Task: estimate the hybrid DFT (HSE06) result for K2ErIO6 (R-3m) (remark: 4f levels left out).
Answer: computed direct gap E$_g$^dir 4.04 eV, computed SOC-corrected band gap 4.04 eV and computed lowest direct bandgap including spin-orbit interaction 4.04 eV

Q: What does hybrid DFT (HSE06) give for Cs$_2$NaTl$_3$Br$_6$ (C2/m)?
A: The computed direct gap E$_g$^dir is 4.02 eV, the computed SOC-corrected band gap is 3.70 eV and the computed lowest direct bandgap including spin-orbit interaction is 3.81 eV.

Q: What does hybrid DFT (HSE06) give for SrSn(PO4)2 (C2/c)?
A: The computed direct gap E$_g$^dir is 6.04 eV, the computed SOC-corrected band gap is 5.83 eV and the computed lowest direct bandgap including spin-orbit interaction is 6.04 eV.
In the lab, SrSn(PO4)2 (phase not stated) shows an optical gap of 3.76 eV (UV absorption edge, UV-Vis absorption).

Task: estimate the hybrid DFT (HSE06) result for Be$_2$Sn$_2$AsP$_3$ (C2).
Answer: computed direct gap E$_g$^dir 1.61 eV and computed SOC-corrected band gap 1.44 eV

Task: estimate the r2SCAN+U result for Cu$_{10}$MgO$_2$(PO$_4$)$_6$ (P$\bar{1}$).
Answer: computed direct gap E$_g$^dir 2.03 eV

Q: What does hybrid DFT (HSE06) give for K$_2$LiRhH$_6$ (Fm$\bar{3}$m)?
A: The computed direct gap E$_g$^dir is 4.01 eV.

Task: estimate the RPBE result for Tb3Fe5O12 (Ia-3d) (remark: 4f levels left out).
Answer: computed direct gap E$_g$^dir 0.87 eV

Task: estimate the hybrid DFT (HSE06) result for Ca$_3$Cd$_2$O$_5$ (R$\bar{3}$m).
Answer: computed direct gap E$_g$^dir 3.71 eV